First-principles data

YNi$_2$Si$_2$ in I4/mmm by r2SCAN → density 5.94 g/cm³, energy above competing phases -59 meV/atom, cohesive energy 5.42 eV/atom, states at Fermi level 0.52 per eV per atom
BeCN$_2$ in P6$_3$cm by r2SCAN → density 2.52 g/cm³, energy above competing phases -87 meV/atom, cohesive energy 5.85 eV/atom
V$_3$Se$_5$ in C2/c by r2SCAN+rVV10 → density 5.65 g/cm³
Ho$_2$Cr$_2$O$_7$ in I4$_1$/a by r2SCAN+U → density 7.46 g/cm³, energy above competing phases 38 meV/atom
Mg$_3$Se$_2$S in P$\bar{3}$m1 by r2SCAN+rVV10 → density 3.76 g/cm³, energy above competing phases 11 meV/atom, cohesive energy 3.86 eV/atom
Ti4Mn3Fe in P4/mmm by r2SCAN → density 6.32 g/cm³
La$_2$N$_2$S in C2/m by r2SCAN → density 5.88 g/cm³, energy above competing phases 22 meV/atom, cohesive energy 5.85 eV/atom
NpTiI6 in P-31m by r2SCAN+U+rVV10 → density 5.22 g/cm³, formation energy with spin-orbit coupling -1.085 eV/atom